Computed values

r²SCAN predicts that Cr2SmSi2 (I4/mmm, no. 139) has an incompressibility of 99 GPa.
r²SCAN gives CuZr2P (Amm2, no. 38) an incompressibility of 153 GPa.
r²SCAN predicts that ordered Hf0.5Zr0.5Zn (Fm-3m, no. 225) has an incompressibility of 120 GPa.
r²SCAN gives CuPt3Ni2 (P4/mmm, no. 123) an incompressibility of 225 GPa.